Simulation summary

Au$_{4}$Th in C2/m, monoclinic; r2SCAN; unit cell volume (10 atoms) 210.2 Å³
HfSnGe$_{2}$O$_{8}$ in P2, monoclinic; SevenNet-l3i5 (machine-learned potential); volume of the unit cell (Z = 1) 131.9 Å³